DFT results

formula	symmetry	case	experiment	theory	remark	result
B2 CoGa	Pm3̄m	-	-	r²SCAN+DMFT at 600 K with a fixed double counting, paramagnetic	-	band gap of the paramagnetic state from DMFT 0.0 eV
MnFe₃Al₄	P4/mmm	double counting: fixed, kelvin: 600	-	r²SCAN+DMFT at 600 K with a fixed double counting, paramagnetic	-	band gap of the paramagnetic state from DMFT 0.0 eV; largest DMFT instantaneous on-site magnetic moment (z component) 2.71 μ_B
Mo₃Mn₈In	P4̄m2	double counting: fixed, bands: pbesol, kelvin: 600	-	PBEsol+DMFT at 600 K with a fixed double counting, paramagnetic	-	band gap of the paramagnetic state from DMFT 0.0 eV; m*/m_band (DMFT) 3.00; Sommerfeld parameter γ per f.u. in dynamical mean-field theory (DMFT) 115.1 mJ/(mol K²); largest long-time local moment (z component, paramagnetic DMFT) 1.66 μ_B; largest DMFT instantaneous on-site magnetic moment (z component) 2.60 μ_B
HfFe₄As₂	P4₂/mnm	-	-	PBEsol+DMFT at 600 K with a fixed double counting, paramagnetic	-	band gap of the paramagnetic state from DMFT 0.0 eV; m*/m_band (DMFT) 2.70; Sommerfeld parameter γ per f.u. in dynamical mean-field theory (DMFT) 111.6 mJ/(mol K²); largest DMFT instantaneous on-site magnetic moment (z component) 2.10 μ_B; largest long-time local moment (z component, paramagnetic DMFT) 1.20 μ_B
CoPd₂In₃	P3̄m1	double counting: fixed, kelvin: 600	-	PBEsol+DMFT at 600 K with a fixed double counting, paramagnetic	-	band gap of the paramagnetic state from DMFT 0.0 eV; m*/m_band (DMFT) 1.90; Sommerfeld parameter γ per f.u. in dynamical mean-field theory (DMFT) 19.9 mJ/(mol K²); largest long-time local moment (z component, paramagnetic DMFT) 0.70 μ_B; largest DMFT instantaneous on-site magnetic moment (z component) 1.48 μ_B
orthorhombic CoSe2	Pnnm	double counting: fixed, kelvin: 600	CoSe2 (phase not stated): band gap = 0 eV (a metal, no gap)	r²SCAN+DMFT at 600 K with a fixed double counting, paramagnetic	-	band gap of the paramagnetic state from DMFT 0.0 eV
Ti₃Nb₂Mn₆Zn	P1̄	double counting: fixed, bands: r2scan, kelvin: 600	-	r²SCAN+DMFT at 600 K with a fixed double counting, paramagnetic	-	band gap of the paramagnetic state from DMFT 0.0 eV; largest long-time local moment (z component, paramagnetic DMFT) 0.81 μ_B; largest DMFT instantaneous on-site magnetic moment (z component) 2.24 μ_B
HoMnB₄	Pbam	double counting: fixed, kelvin: 600	-	PBEsol+DMFT at 600 K with a fixed double counting, paramagnetic	4f levels left out; 4f moments left out	band gap of the paramagnetic state from DMFT 0.0 eV; m*/m_band (DMFT) 2.10; Sommerfeld parameter γ per f.u. in dynamical mean-field theory (DMFT) 17.5 mJ/(mol K²); long-time μ_loc (DMFT) 0.90 μ_B; DMFT instantaneous local magnetic moment 2.07 μ_B
Li2Sc4HfV2N8	P3m1	double counting: fixed, bands: r2scan, kelvin: 600	-	r²SCAN+DMFT at 600 K with a fixed double counting, paramagnetic	-	band gap of the paramagnetic state from DMFT 0.0 eV; largest long-time local moment (z component, paramagnetic DMFT) 0.81 μ_B; largest DMFT instantaneous on-site magnetic moment (z component) 1.89 μ_B
Co₂PdTa₄Se₁₂	C2/m	-	-	PBEsol+DMFT at 600 K with a fixed double counting, paramagnetic	-	band gap of the paramagnetic state from DMFT 0.0 eV; m*/m_band (DMFT) 1.06; Sommerfeld parameter γ per f.u. in dynamical mean-field theory (DMFT) 2.6 mJ/(mol K²); DMFT instantaneous local magnetic moment 1.38 μ_B; long-time μ_loc (DMFT) 0.04 μ_B
Ti4Mn2O	Fd-3m	double counting: fixed, bands: pbesol, kelvin: 600	-	PBEsol+DMFT at 600 K with a fixed double counting, paramagnetic	-	band gap of the paramagnetic state from DMFT 0.0 eV; m*/m_band (DMFT) 1.34; Sommerfeld parameter γ per f.u. in dynamical mean-field theory (DMFT) 15.1 mJ/(mol K²); long-time μ_loc (DMFT) 0.47 μ_B; DMFT instantaneous local magnetic moment 2.18 μ_B
AlV(BO₃)₂	R3̄	u: 8.2, double counting: following, bands: r2scan, kelvin: 600	-	r²SCAN+DMFT at 600 K with U = 8.2 eV, paramagnetic	-	band gap of the paramagnetic state from DMFT 2.2 eV; largest long-time local moment (z component, paramagnetic DMFT) 1.99 μ_B; largest DMFT instantaneous on-site magnetic moment (z component) 2.14 μ_B
TiMn₂GaC₂	P6₃/mmc	double counting: fixed, bands: r2scan, kelvin: 600	-	r²SCAN+DMFT at 600 K with a fixed double counting, paramagnetic	-	band gap of the paramagnetic state from DMFT 0.0 eV; largest long-time local moment (z component, paramagnetic DMFT) 1.00 μ_B; largest DMFT instantaneous on-site magnetic moment (z component) 2.13 μ_B
RuOs2O6	P42/mnm	double counting: following, bands: r2scan, kelvin: 600	-	r²SCAN+DMFT at 600 K, paramagnetic	-	band gap of the paramagnetic state from DMFT 0.0 eV; m*/m_band (DMFT) 1.04
Mn₂Ga₃	P4/m	-	-	r²SCAN+DMFT at 600 K with a fixed double counting, paramagnetic	-	band gap of the paramagnetic state from DMFT 0.0 eV; largest DMFT instantaneous on-site magnetic moment (z component) 3.15 μ_B; largest long-time local moment (z component, paramagnetic DMFT) 2.80 μ_B
Fe₃Rh₄In	P4/mmm	double counting: fixed, bands: r2scan, kelvin: 600	-	r²SCAN+DMFT at 600 K with a fixed double counting, paramagnetic	-	band gap of the paramagnetic state from DMFT 0.0 eV; largest long-time local moment (z component, paramagnetic DMFT) 2.86 μ_B; largest DMFT instantaneous on-site magnetic moment (z component) 3.02 μ_B